First-principles data

r²SCAN+rVV10 run on RbPH in P1 finished: enthalpy of formation = -0.40 eV atom⁻¹